r²SCAN gives ScO(OH) (Pmn21, #31) a static ε_r of 13.9.